Calculated properties

With r²SCAN with HSE06 band edges, we obtain for dysprosium replacing silver in AgSnO(AsO4) (C2/c, monoclinic) (assuming phase equilibrium with the bulk decomposition products) (remark: further charges may be stable) a defect formation energy at the valence band maximum (q = +2) of -1.03 eV, a defect formation energy at the valence band maximum (q = +1) of 1.09 eV and a defect formation energy at the valence band maximum (q = 0) of 3.35 eV.

With r²SCAN with HSE06 band edges, we obtain for the point defect Mg_Li in monoclinic Be1 Li1 N1 (#14) (Δμ at the growth limit of lowest defect ΔHf) (remark: further charges may be stable) a defect formation energy at the valence band maximum (q = +1) of -1.82 eV.

With r²SCAN+rVV10 with HSE06 band edges, we obtain for the point defect Ge_B in h-boron nitride (#194) (Δμ at the growth limit of lowest defect ΔHf) (remark: The perfect crystal gains by a distortion that a defect or a carrier set off in another calculation, so it is probably unstable at 0 K, and these numbers are for the undistorted form) a defect formation energy at the valence band maximum (q = 0) of 3.87 eV and a defect formation energy at the valence band maximum (q = -1) of 6.72 eV.

With r²SCAN with HSE06 band edges, we obtain for Al on Ti's site in PbTi2O6 (C2/m) (in equilibrium with the phases into which the crystal would decompose) a defect formation energy at the valence band maximum (q = -1) of 2.07 eV.

With r²SCAN+rVV10 with HSE06 band edges, we obtain for Cd on Mg's site in Mg2CdSe3 (Cc) (site 4a at 0 0.08 0, in the growth that favours it most) a defect formation energy at the valence band maximum (q = +2) of 0.37 eV and a defect formation energy at the valence band maximum (q = 0) of -0.01 eV.

With r²SCAN with HSE06 band edges, we obtain for Li on Mg's site in MgSeO4 (Cmcm) (in equilibrium with the phases into which the crystal would decompose) (remark: further charges may be stable) a defect formation energy at the valence band maximum (q = 0) of 1.52 eV and a defect formation energy at the valence band maximum (q = -1) of 3.17 eV.

With r²SCAN with HSE06 band edges, we obtain for the point defect Zn_i in monoclinic Zn3(AsO4)2 (zinc orthoarsenate) (#14) (Δμ at the growth limit of lowest defect ΔHf) a defect formation energy at the valence band maximum (q = +2) of -3.33 eV and a defect formation energy at the valence band maximum (q = 0) of 3.70 eV.

With r²SCAN with HSE06 band edges, we obtain for the point defect v_Mg in tetragonal Mg1 S2 Zn1 (#115) (Δμ at the growth limit of lowest defect ΔHf) (remark: further charges may be stable) a defect formation energy at the valence band maximum (q = +4) of 0.69 eV, a defect formation energy at the valence band maximum (q = +3) of 0.64 eV, a defect formation energy at the valence band maximum (q = +2) of 0.76 eV, a defect formation energy at the valence band maximum (q = 0) of 2.62 eV, a defect formation energy at the valence band maximum (q = -1) of 3.67 eV and a defect formation energy at the valence band maximum (q = -2) of 5.65 eV.

With r²SCAN with HSE06 band edges, we obtain for the point defect v_Na in triclinic NaPO3 (sodium metaphosphate) (#2) (Wyckoff position 2i (0.06, 0.25, 0.28), at the chemical potential limit that most favours the defect) (remark: further charges may be stable) a defect formation energy at the valence band maximum (q = 0) of 1.00 eV and a defect formation energy at the valence band maximum (q = -1) of 3.24 eV.

With r²SCAN with HSE06 band edges, we obtain for Tb on Li's site in LiBa2ReN4 (P21/m) (in the growth that favours it most) (remark: further charges may be stable) a defect formation energy at the valence band maximum (q = +2) of -2.90 eV, a defect formation energy at the valence band maximum (q = +1) of -0.29 eV and a defect formation energy at the valence band maximum (q = 0) of 2.48 eV.

With r²SCAN with HSE06 band edges, we obtain for the point defect v_Al in hexagonal Al1 La3 Mg1 S7 (#173) (Δμ at the growth limit of lowest defect ΔHf) (remark: further charges may be stable) a defect formation energy at the valence band maximum (q = -3) of 7.26 eV.

With r²SCAN with HSE06 band edges, we obtain for O vacancy in Mg4ZnO5 (C2/m) (site 4i at 0.4 0 0.1, in the growth that favours it most) (remark: further charges may be stable) a defect formation energy at the valence band maximum (q = +2) of -2.84 eV, a defect formation energy at the valence band maximum (q = +1) of -0.30 eV and a defect formation energy at the valence band maximum (q = 0) of 2.76 eV.

Calculations on the point defect N_O in orthorhombic Ag1 As1 O4 Sr1 (#63) (Wyckoff position 8f (0, 0.25, 0.56), chemical potentials set by the host's decomposition products) with r²SCAN with HSE06 band edges yield a defect formation energy at the valence band maximum (q = +1) of 3.54 eV, a defect formation energy at the valence band maximum (q = 0) of 4.35 eV and a defect formation energy at the valence band maximum (q = -1) of 5.95 eV.

Calculations on the point defect v_B in monoclinic B1 Ga7 N8 (#8) (Δμ at the growth limit of lowest defect ΔHf) with r²SCAN with HSE06 band edges yield a defect formation energy at the valence band maximum (q = -2) of 7.41 eV and a defect formation energy at the valence band maximum (q = -3) of 9.53 eV.

Calculations on interstitial H in LaGeBO5 (P31) (in the growth that favours it most) with r²SCAN with HSE06 band edges (remark: further charges may be stable) yield a defect formation energy at the valence band maximum (q = +1) of -1.75 eV and a defect formation energy at the valence band maximum (q = -1) of 5.24 eV.

With r²SCAN with HSE06 band edges, we obtain for the point defect v_Fe in triclinic As4 Fe1 Si4 (#1) (Δμ at the growth limit of lowest defect ΔHf) a defect formation energy at the valence band maximum (q = +2) of 2.41 eV, a defect formation energy at the valence band maximum (q = +1) of 2.25 eV, a defect formation energy at the valence band maximum (q = 0) of 2.24 eV, a defect formation energy at the valence band maximum (q = -1) of 3.54 eV and a defect formation energy at the valence band maximum (q = -2) of 5.10 eV.

Calculations on the point defect Si_i in monoclinic Be1 Na2 O4 Si1 (#14) (Δμ at the growth limit of lowest defect ΔHf) with r²SCAN with HSE06 band edges yield a defect formation energy at the valence band maximum (q = +3) of -4.12 eV, a defect formation energy at the valence band maximum (q = +2) of -2.37 eV, a defect formation energy at the valence band maximum (q = +1) of 2.56 eV, a defect formation energy at the valence band maximum (q = 0) of 6.12 eV and a defect formation energy at the valence band maximum (q = -1) of 11.15 eV.

With r²SCAN with HSE06 band edges, we obtain for a vanadium-on-Cu substitution in orthorhombic Cu2 Hg1 S2 Se2 Si1 (#42) (Δμ at the growth limit of lowest defect ΔHf) (remark: further charges may be stable) a defect formation energy at the valence band maximum (q = +2) of 0.48 eV and a defect formation energy at the valence band maximum (q = +1) of 1.09 eV.

With r²SCAN with HSE06 band edges, we obtain for Ho on Al's site in PKU-5 (Al4B6O15) (site 9b at 0.02 0.77 0.06, in the growth that favours it most) a defect formation energy at the valence band maximum (q = +1) of 1.64 eV, a defect formation energy at the valence band maximum (q = 0) of 2.87 eV, a defect formation energy at the valence band maximum (q = -1) of 10.02 eV, a defect formation energy at the valence band maximum (q = -2) of 15.95 eV, a defect formation energy at the valence band maximum (q = -3) of 23.53 eV and a defect formation energy at the valence band maximum (q = -4) of 30.68 eV.

With r²SCAN with HSE06 band edges, we obtain for the point defect Se_i in chalcopyrite copper aluminium diselenide (Δμ at the growth limit of lowest defect ΔHf) a defect formation energy at the valence band maximum (q = +2) of 2.29 eV, a defect formation energy at the valence band maximum (q = +1) of 2.61 eV, a defect formation energy at the valence band maximum (q = 0) of 2.36 eV, a defect formation energy at the valence band maximum (q = -1) of 4.50 eV and a defect formation energy at the valence band maximum (q = -2) of 6.44 eV.

Calculations on the point defect Si_Ga in cubic Al1 Ga3 N4 (#215) (Δμ at the growth limit of lowest defect ΔHf) with r²SCAN with HSE06 band edges yield a defect formation energy at the valence band maximum (q = +1) of -2.38 eV and a defect formation energy at the valence band maximum (q = 0) of 1.21 eV.

With r²SCAN with HSE06 band edges, we obtain for the point defect H_i in monoclinic Mg6 S1 Se5 (#12) (Δμ at the growth limit of lowest defect ΔHf) a defect formation energy at the valence band maximum (q = +1) of 0.57 eV and a defect formation energy at the valence band maximum (q = -1) of 5.03 eV.

Calculations on the point defect Y_Ca in tetragonal CaCrO4 (calcium chromate) (#141) (Δμ at the growth limit of lowest defect ΔHf) with r²SCAN with HSE06 band edges (remark: further charges may be stable; Its formation energy is below zero at every Fermi level, so either the crystal takes up this defect in bulk, or a competing phase that would limit it isn't listed) yield a defect formation energy at the valence band maximum (q = +1) of -2.83 eV and a defect formation energy at the valence band maximum (q = 0) of -0.26 eV.

Calculations on the point defect Se_i in tetragonal In2 S1 Se2 (#109) (Δμ at the growth limit of lowest defect ΔHf) with r²SCAN+rVV10 with HSE06 band edges (remark: further charges may be stable) yield a defect formation energy at the valence band maximum (q = +2) of -0.08 eV, a defect formation energy at the valence band maximum (q = +1) of 0.46 eV, a defect formation energy at the valence band maximum (q = 0) of 0.35 eV and a defect formation energy at the valence band maximum (q = -2) of 4.00 eV.

Calculations on Pd on Mg's site in MgPdPt2O6 (Cmmm) (in equilibrium with the phases into which the crystal would decompose) with r²SCAN with HSE06 band edges yield a defect formation energy at the valence band maximum (q = 0) of 1.08 eV and a defect formation energy at the valence band maximum (q = -1) of 2.90 eV.

With r²SCAN+rVV10 with HSE06 band edges, we obtain for the point defect Cl_S in monoclinic S3 Se1 Sr4 (#12) (2d position, fractional coordinates 0, 0.5, 0.5, optimal growth conditions for forming this defect) a defect formation energy at the valence band maximum (q = +1) of -3.06 eV and a defect formation energy at the valence band maximum (q = 0) of 0.16 eV.

With r²SCAN with HSE06 band edges, we obtain for the point defect Al_Si in thortveitite (scandium disilicate) (Δμ at the growth limit of lowest defect ΔHf) a defect formation energy at the valence band maximum (q = +1) of 1.89 eV, a defect formation energy at the valence band maximum (q = 0) of 2.12 eV and a defect formation energy at the valence band maximum (q = -1) of 3.40 eV.

With r²SCAN+rVV10 with HSE06 band edges, we obtain for Y on Th's site in ThNI (P4/nmm) (in the growth that favours it most) (remark: further charges may be stable) a defect formation energy at the valence band maximum (q = +3) of -0.91 eV, a defect formation energy at the valence band maximum (q = +1) of 1.41 eV and a defect formation energy at the valence band maximum (q = -1) of 2.00 eV.

With r²SCAN with HSE06 band edges, we obtain for the point defect Al_Mg in tetragonal Bi2MgO6 (magnesium bismuthate) (#136) (μi fixed by the host's decomposition phases) (remark: further charges may be stable) a defect formation energy at the valence band maximum (q = +1) of -1.09 eV.

Calculations on the point defect C_O in orthorhombic Ag1 Ba1 O9 P3 (#19) (under growth conditions most conducive to the defect, on the 4a site at (0.08, 0.4, 0.77)) with r²SCAN with HSE06 band edges (remark: further charges may be stable) yield a defect formation energy at the valence band maximum (q = 0) of 5.33 eV and a defect formation energy at the valence band maximum (q = -2) of 10.43 eV.

With r²SCAN with HSE06 band edges, we obtain for the point defect Al_Ta in tetragonal AlTaO4 (aluminium tantalate) (#109) (Δμ at the growth limit of lowest defect ΔHf) (remark: further charges may be stable) a defect formation energy at the valence band maximum (q = -1) of 3.26 eV and a defect formation energy at the valence band maximum (q = -2) of 4.97 eV.

Calculations on the point defect Cr_Zn in monoclinic S1 Se2 Zn3 (#9) (under growth conditions most conducive to the defect, on the 4a site at (0.02, 0.42, 0.01)) with r²SCAN with HSE06 band edges yield a defect formation energy at the valence band maximum (q = +2) of 0.01 eV, a defect formation energy at the valence band maximum (q = +1) of 0.06 eV, a defect formation energy at the valence band maximum (q = 0) of 0.96 eV and a defect formation energy at the valence band maximum (q = -1) of 3.15 eV.